crystal	space group	functional	result
Sc2Y3AlN6	Cmmm, orthorhombic	DFT-PBEsol	volume of the unit cell (24 atoms) 298.7 Å³
MgLaYAl	F-43m, cubic	AM05	volume of the unit cell 417.8 Å³; number of formula units Z 4; volume per atom 26.11 Å³
Y4Au2In5	P2/m, monoclinic	DFT-r2SCAN	volume of the unit cell 274.1 Å³; number of atoms in the cell 11; volume per atom 24.92 Å³
In5Ga3Al2Sb10	Pm	DFT-r2SCAN	volume of the unit cell 641.3 Å³; number of atoms in the cell 20; volume per atom 32.06 Å³